r2SCAN gives RbPuO4 (space group #14) a hole effective density of states (Nv) at room temperature of 1.1e+21 cm^-3, a separation of the two highest valence bands in the VBM spin channel of 0.00 eV and a separation of the valence-band edges of the two spin channels of 0.01 eV.
r2SCAN predicts that K2PbF6 (space group #164) has a density of states effective mass for electrons of 0.97 m₀, an effective conduction band density of states (300 K) of 2.4e+19 cm^-3, a hole effective mass mp* of 6.6 m₀, a hole DOS mass mdh of 22 m₀, a hole effective density of states (Nv) at room temperature of 2.6e+21 cm^-3 and a splitting of the top two valence bands of 0.00 eV.